DFT results

Crystal, Space group, Method, Result
calcium molybdate, I4_1/amd, DFT-PBE, volume of the conventional unit cell 369.7 Å³; number of formula units Z 4
Sn2TiSe6, R-3, r2SCAN+D3(BJ), volume of the conventional unit cell (hexagonal axes) 677.7 Å³; number of formula units Z 3